Calculated properties

According to r²SCAN, Co3 Ge5 Tb2 [Ibam] has an electrons per atom (filled shells, Ge 4p) of 2.8 and a band centre from the Fermi level (filled shells, Ge 4p) of -3.62 eV.

According to r²SCAN, H13 Li1 Mg4 Os2 [P63/mmc] has a hole mass (in the ab plane) of 7.9 m_e and a hole mass (along c) of 10 m_e.

At the r2SCAN+rVV10 level, Gd3 O6 Sc1 [Cmc21] (remark: the magnetic order is undecided) shows a largest atomic moment of 6.86 μB, a magnetisation of 0.00 T and a lead of parallel spins over the best other order of -4 meV per magnetic atom.

At the Meep, on r2SCAN level, Cu1 Si1 Ta1 [P4/nmm] shows a contrast of the mask's dense lines of 95.0 % and a mask's difference in best focus between two pitches of 6.0 nm.

At the r²SCAN level, the Pd 3d core level of paolovite (Pd2Sn) (reference: palladium, in space group 225) shows a binding energy from the Fermi level of 336.36 eV, a binding energy shift of 1.28 eV, an initial state part of the shift of 0.57 eV and a screening part of the shift of 0.71 eV.

At the r²SCAN level, La2 Rh1 Sn8 [P4/mmm] shows a plasma frequency of 3.63 eV, a rms Fermi velocity of 5.86 ×10⁵ m/s, a resistivity times mean free path of 23.9 ×10⁻¹⁶ Ω m², a lowest plasma frequency of 2.88 eV, a highest plasma frequency of 3.96 eV and a resistivity times mean free path along best axis of 20.9 ×10⁻¹⁶ Ω m².

According to r2SCAN+rVV10 with HSE06 band edges, a monoclinic MoO2(100) contact to Mg2Si(110) (remark: this method failed a lab check: a barrier's change between two metals on one substrate) has an electron barrier of 0.0852 eV and a hole barrier of 0.452 eV.

According to r²SCAN, Ca3 Mg5 O24 Si8 [P1] has a shear modulus of 69.0 GPa, a Young's modulus of 171 GPa, a Poisson ratio of 0.24, a density of 3.24 g/cm³, a hydrostatic bulk modulus of 102 GPa and a universal anisotropy index of 0.66.

According to r2SCAN + SOC, C6H2PO2F5 [P21] has a valence spin splitting of 0.00 meV and a conduction spin splitting of 0.00 meV.

According to r2SCAN+rVV10, Rb3CuS2 [R-3c] has an energy above hull of 0.0 meV/atom, a cohesive energy of 3.19 eV/atom and a density of 3.17 g/cm³.

According to r²SCAN, Pd4 Pt4 W1 [I4/mmm] has a bulk modulus of 238 GPa.

At the r2SCAN+rVV10 level, Sb1 Sn2 Te3 Y6 [C2/m] shows a shear modulus of 38.1 GPa, a Young's modulus of 94.7 GPa, a Poisson ratio of 0.24, a density of 5.95 g/cm³, a hydrostatic bulk modulus of 61.3 GPa and a universal anisotropy index of 1.1.

According to r²SCAN, Ca1 Cu1 Si2 [Cmcm] has a permittivity at 633 nm (ε1) of 5.0 and a permittivity at 633 nm (ε2) of 14.

According to PET-OMat-S (machine-learned potential), Al1 As1 P1 Sc1 [Cm] has a formation energy of -0.68 eV per atom.

According to HSE, BeSiB2As4 [I-4] has a magnetic moment of 0.00 μB per atom.

At the r2SCAN+U and HSE06 level, Zn2Fe3CrO8 [R-3m] shows an electronic permittivity of 4.65, an ionic permittivity of 8.78, a refractive index of 2.16, a birefringence of 0.013, a reflectance below the gap of 0.134 and an electronic polarisability of 19.5 Å³ per formula unit.